Computed values

crystal  symmetry  functional  remark  result
Zn2InPN4  I-4, tetragonal  r²SCAN+rVV10  -  cell volume (16 atoms) 183.4 Å³
Nb2CoRh  C2/m, monoclinic  PBEsol  -  unit cell volume 233.7 Å³; number of formula units Z 4; volume per atom 14.60 Å³
In5Zr8N11  R-3m, rhombohedral  r2SCAN  -  volume of the unit cell (hexagonal axes) 1098 Å³; number of formula units Z 3
TaBeBC  P4/nmm  PBE  -  unit cell volume 72.40 Å³; number of formula units Z 2
Ag2CdSiTe4  I-42m, tetragonal  r2SCAN  -  conventional cell volume (Z = 2) 505.1 Å³
SrCaAu2Zn  Imm2, orthorhombic  PET-OMat-S (machine-learned potential)  -  volume of the unit cell (10 atoms) 252.2 Å³; volume per atom 25.22 Å³
Tl3AsS3  R3m, rhombohedral  vdW-DF-cx  -  unit cell volume (hexagonal axes) 546.9 Å³; number of formula units Z 3
Ti2N2O  I4/mmm, tetragonal  LDA  -  unit cell volume (10 atoms) 136.6 Å³
Sc2AlN3  I4/mmm, tetragonal  PBEsol  -  cell volume 124.6 Å³; number of formula units Z 2
CdZn3Se3Te  R3m, rhombohedral  PET-MAD-S 1.6 (machine-learned potential)  -  unit cell volume (hexagonal axes) 614.7 Å³; number of formula units Z 3
CoRh2Al8  Immm, orthorhombic  r2SCAN  -  volume of the unit cell (Z = 2) 317.5 Å³; volume per atom 14.43 Å³
NaAl11O17  P63/mmc  r2SCAN  -  unit-cell volume (58 atoms) 611.3 Å³
ferroselite (FeSe2)  -  r2SCAN  -  unit-cell volume 98.65 Å³; number of formula units Z 2; volume per atom 16.44 Å³
Fe  Fm-3m, cubic  PBE  doubtful  unit cell volume 41.52 Å³; number of atoms in the cell 4
SnSi3O8  C2/m  SevenNet-0 (machine-learned potential)  -  conventional cell volume (24 atoms) 217.7 Å³
Se2F  C2/m, monoclinic  rVV10  -  unit cell volume (Z = 4) 235.2 Å³; volume per atom 19.60 Å³